First-principles data

## SnCu3O4 (Pc)
optPBE-vdW results
remark: another spin order may be lower
total magnetic moment: 1.05 μB per formula unit

## Tl2CrPu3O12 (C2/m)
r2SCAN+U results
magnetic moment: 8.00 μB/formula unit

## Ca2RuIrO6 (C2/m)
r2SCAN meta-GGA results
remark: doubtful: the run may have ended in a false, metastable or unconverged electronic or spin state; other calculations of this phase find no net moment
net moment per formula unit: 1.95 μB

## VSn2S5Se (P3m1)
HSE06+D3(BJ) results
remark: another spin order may be lower
total spin moment: 1.00 μB per formula unit

## Bi(TeO3)I (Pnma)
r2SCAN+D4 results
total spin moment: 0.00 μB/formula unit

## RbInAsTe (Cmcm)
r2SCAN+rVV10 results
magnetic moment: 0.00 μB per formula unit

## RuRhCo6 (Pmm2)
MGGAC results
remark: another spin order may be lower
net magnetic moment: 11.81 μB per formula unit

## NdCoSi3 (I4mm)
r2SCAN meta-GGA results
remark: 4f moments left out
total spin moment per formula unit: 0.00 μB

## TiGe3N5 (Pnma)
r2SCAN+rVV10 results
magnetic moment: 0.00 μB per formula unit

## Ba2CaCu3O6 (P4/mmm)
r2SCAN+U results
total magnetic moment: 0.00 μB per formula unit

## FeRu7 (Fm-3m)
GGA-PBEsol results
remark: another spin order may be lower
magnetic moment: 1.43 μB/formula unit

## LaAlTeO6 (P312)
r2SCAN meta-GGA results
magnetic moment: 0.00 μB per formula unit

## RbNaAl2Te4 (P4/nbm)
r2SCAN+rVV10 results
total magnetic moment: 0.00 μB per formula unit

## Zn8Ga4NbSb3N16 (P1)
HSEsol results
total spin moment: 0.00 μB per formula unit

## CuAl2PN4 (Pmn21)
r2SCAN meta-GGA results
total spin moment per formula unit: 0.00 μB

## zircon GdVO4
r2SCAN meta-GGA results
magnetic moment: 0.00 μB/formula unit

## DyH3 (P63/mmc)
LDA+U+SOC results
remark: another spin order may be lower
magnetic moment: 4.90 μB per formula unit

## CuSn3O4 (Fmm2)
PBE+D3(BJ) results
total spin moment per formula unit: 0.00 μB

## Co3Pd3Ni (R3m)
vdW-DF2 results
remark: another spin order may be lower
magnetic moment: 6.61 μB/formula unit

## NdB (Cmcm)
r2SCAN+D4 results
remark: 4f moments left out
magnetic moment: 0.00 μB/formula unit

## Li4Yb3SnBi2 (I4mm)
r2SCAN+rVV10 results
M_tot per f.u.: 0.00 μ_B

## Sr2FeTaO6 (P4/mmm)
LDA (VWN) results
remark: other calculations of this phase find no net moment
magnetic moment: 3.62 μB per formula unit

## PtIn (P6/mmm)
r2SCAN+rVV10 results
net magnetic moment: 0.00 μB per formula unit

## Zr7N8 (Fm-3m)
r2SCAN meta-GGA results
net magnetic moment: 0.00 μB/formula unit